First-principles data

sX-LDA gives ordered Sc₀.₅In₀.₅N (P4̄m2) (+0.75% uniaxial strain along [001]) a calculated minimum direct band gap of 2.441 eV. r²SCAN+rVV10 gives the (100) surface of Al5P4Sb (I-4) (4.4 Å film) a calculated minimum direct band gap of 0.511 eV.